[DFT-r2SCAN] ZnHf4C2S (space group P-6m2, no. 187): principal component of the electric field gradient at the zinc site = -12.5 ×10²¹ V/m², Zn quadrupolar asymmetry parameter η_Q = 0.00, absolute value of eQV_zz/h at the zinc nucleus = 36.7 MHz, highest-frequency Zn NQR line = 11.0 MHz, principal component of the electric field gradient at the carbon site = 0.30 ×10²¹ V/m², C quadrupolar asymmetry parameter η_Q = 0.00